{"formula": "Mg2In3Sn2", "sg": "No. 2", "case": "119Sn nuclear gamma resonance (NGR) spectrum", "xc": "r²SCAN", "isomer shift against CaSnO3 or SnO2 (Sn) [mm/s]": 2.67, "quadrupole splitting (Sn) [mm/s]": -0.53, "field gradient Vzz (Sn) [×10²¹ V/m²]": 5.81, "field gradient's asymmetry (Sn)": 0.84}
{"formula": "CaCu3Ga2", "sg": "P6/mmm", "xc": "r²SCAN", "permittivity at 633 nm (ε1)": -5.3, "permittivity at 633 nm (ε2)": 13}
{"formula": "Ba2ZnAsP", "sg": "No. 46", "xc": "PET-MAD-S 1.6+D3(BJ) (machine-learned potential)", "bulk modulus [GPa]": 46}
{"formula": "Cs2NiCl5", "sg": "No. 107", "xc": "LDA", "mean electron mass [m_e]": 2.32}